Simulation summary

tetragonal Y$_2$ScZnO (space group P4/mmm) / r2SCAN (remark: metallic, and in good metals electrons carry most of the heat) / B/G: 1.42 / longitudinal elastic wave velocity (v$_l$): 5.84 km/s / S-wave velocity V$_S$: 3.52 km/s / Debye sound velocity v$_D$: 3.89 km/s / Debye temperature (Θ$_D$): 431 K / minimum lattice thermal conductivity: 0.99 W/(m·K)
monoclinic lithium hafnate (space group C2/c), aluminum substituting for hafnium / HSE06 / charge-state transition level (0/-1) referenced to the VBM: 0.98 eV / charge-state transition level (0/-1) under the CBM: 5.03 eV
Sc2SiO5 (space group I41/amd) / r2SCAN / first-neighbor distance r(Si–O): 1.64 Å / first-neighbor distance r(Sc–O): 2.11 Å
trigonal cesium hexachlorocerate(IV) (space group P$\bar{3}$m1), positive charge carriers (holes) / HSE06 with spin–orbit coupling / thermopower at 900 K for a doping level of 1e+18 cm⁻³: 851 μV K⁻¹ / thermopower at 900 K for a doping level of 1e+19 cm⁻³: 652 μV K⁻¹ / thermopower at 900 K for a doping level of 1e+20 cm⁻³: 454 μV K⁻¹ / thermopower at 900 K for a doping level of 1e+21 cm⁻³: 257 μV K⁻¹
tetragonal HfGa$_2$ (space group I4$_1$/amd), electron transport / HSE06 with spin–orbit coupling / thermopower at 300 K for a doping level of 1e+21 cm⁻³: 3 μV K⁻¹
tetragonal LaNiGeN (space group P4/nmm), (100) surface plane, 7.6 Å thick film / optB88-vdW (remark: doubtful: it includes the strain energy of another functional's geometry) / E$_{surf}$: 1.49 J/m²
tetragonal LiCu$_2$VSe$_4$ (space group P$\bar{4}$2m), temperature: 300 / r2SCAN / largest principal value of the r2SCAN BTE lattice thermal conductivity tensor at 300 K: 8.31 W/(m·K) / average lattice thermal conductivity κ$_L$ at 300 K without isotope scattering (Boltzmann transport equation, r2SCAN): 7.12 W/(m·K) / relative weight of four-phonon processes in the scattering of heat-conducting phonons at 300 K (r2SCAN Boltzmann transport): 20.6 % / mean free path above which phonons carry half of the heat at 300 K (Boltzmann transport, r²SCAN): 107.8 nm / lattice thermal conductivity κ$_a$ at 300 K from r2SCAN BTE calculations: 8.31 W/(m·K) / phonon thermal conductivity along b at 300 K from r²SCAN Boltzmann transport calculations: 8.31 W/(m·K)
CdCrO4 (space group Cmcm) / the Bethe-Salpeter equation (on r2SCAN's bands) / BSE binding energy of the lowest singlet exciton: 1.264 eV / singlet–triplet energy gap ΔE$_{ST}$: 479.8 meV / f$_{osc}$ (first bright exciton, optimal polarization): 2.3 per nm³ / first bright exciton's total oscillator strength: 0.77 per nm³ / energy difference ΔE between the first non-dark singlet state and the lowest singlet state: 0.000 meV / energy offset ΔE of the lowest optically bright exciton from the lowest singlet state: 272 meV
Cs3Y3USe8 (space group No. 166) / r2SCAN+rVV10 shifted to the HSE06 gap / RI (long-wavelength limit): 2.14 / ε$_∞$: 4.57 / index of refraction at 589 nm: 2.24 / long-wavelength refractive-index anisotropy: 0.131 / Δn at 589 nm: 0.202 / photon energy at which the direct absorption coefficient reaches 1 μm⁻¹: 2.43 eV
monoclinic C$_{13}$H$_{12}$F$_2$N$_2$O$_4$ (space group Pc) / r2SCAN+rVV10 / effective mass of holes in the a direction: 1.2 m₀ / effective mass of holes along c*: 35 m₀
triclinic Mg$_3$ZnIn$_2$P$_2$N$_8$ (space group P1), constrained to the Mg$_3$ZnGa$_2$P$_2$N$_8$ lattice / r2SCANh / calculated smallest valence-to-conduction band gap at the same k-point: 3.549 eV
triclinic Co$_8$P$_8$Te$_5$Se$_3$ (space group P1) / r2SCAN / incompressibility: 125 GPa